TiVMoZn in P4mm by r²SCAN => abs. cross section per particle volume (small sphere in water, 400–700 nm) 10 μm²/μm³, abs. cross section per particle volume (small sphere in water, 700–1350 nm) 3.6 μm²/μm³
Be2Al2CSe3 in P-4m2, tetragonal by r²SCAN => net spin moment 0.00 μB per atom
BaMo2O4 in Imma, orthorhombic by GGA-PBEsol => calculated bandgap 0.00 eV
IrSb on amorphous HfO2 by r2SCAN with HSE06 band edges (remark: a learned potential made the glass; doubtful) => hole barrier height 3.094 eV
ZnW8N9 in Cc, middle pair by r2SCAN+SOC (remark: doubtful: the average over energy may be far from the value at the Fermi level itself, and can even change the other way) => density of electronic states g(E) within roughly 0.4 eV on either side of the Fermi level 0.385 states/eV per atom
KCu2IBr2 in P2_1/m, monoclinic by r2SCAN+rVV10 => average Bader charge of K 0.85 e, average Bader charge of Cu 0.41 e, average Bader charge of I -0.37 e, average Bader charge of Br -0.65 e
NaCa3RuO6 in R-3c, rhombohedral by r²SCAN => mean Ru spin magnetic moment including the spin polarization it induces 2.93 Bohr magnetons
La2CuGaSe5 in Cmc21, Zr on La's site, site 4a at 0 0.12 0 by HSE (remark: further charges may be stable) => (+1/0) thermodynamic transition level above the valence band edge 1.25 eV, (+1/0) thermodynamic transition level below the conduction band edge 0.16 eV
BN in F-43m, cubic, Be–vacancy defect pair (Be_B–V_B) by PBE0 (remark: Be_B–v_B(-3) may not be converged; Be_B–v_B can rearrange into a lower defect) => pairing energy for Be_B^-1 + V_B^-2 → (Be_B–V_B)^-3 (isolated defects minus complex) -1.08 eV
Pd2PtC2 in C2, monoclinic, -4.5% biaxial strain in the (010) plane by r²SCAN => unit-cell edge length a 9.470 angstrom, cell length b 6.040 angstrom, c-axis lattice parameter 4.953 angstrom, ρ 11.74 g/cm3, average distance from each atom to its closest neighbor 2.021 angstrom, shortest Pd–X distance (X in the first shell) 1.981 angstrom
LiAlSi2O6 in C2/c, F on O's site, site 8f at 0.13 0.27 0.7 by r2SCAN with HSE06 band edges => (+1/−1) thermodynamic transition level above the valence band edge 5.95 eV, (+1/−1) thermodynamic transition level below the conduction band edge 1.60 eV
lithium niobate-type MgTiO3, at 300 K by r²SCAN => lattice heat conductivity 13 W/m-K, κL (isotopically pure) 13 W/m-K, phonon thermal conductivity κph in grains of size 100 nm 8.5 W/m-K, lattice thermal diffusivity 4.2 mm²/s, isochoric heat capacity Cv 2.98 MJ/(m³ K), anharmonic phonon linewidth as a percentage of phonon frequency (weighted by heat capacity) 1.3 [expt.: MgTiO3 (R-3): thermal conductivity = 6.7 W/(m K) (ceramic, 298 K, 1.7% porosity)]
La2PdGa7 (100) surface in P4mm, tetragonal, top layer LaPdGa3, then LaGa4 and, on the other side, top layer LaGa4, then LaPdGa3 by r²SCAN => avg. surface energy γs 0.97 J/m2, mean tensile surface stress averaged over in-plane directions 2.2 N/m
Ba3Au2Sn3 in Cmcm, orthorhombic by r²SCAN => compression modulus 37 GPa
TiO2(100) (P4_2/mnm)/cubic ZnSe(100) stack by r2SCAN+rVV10 => ideal work of separation 0.277 J/m2, closest atomic contact across the interface 2.09 angstrom, dipole-induced potential shift at the interface -0.151 eV
SrMoO3 in Imma, orthorhombic, +1.5% uniaxial strain along [001], other dimensions held by HSE => calculated bandgap 0.00 eV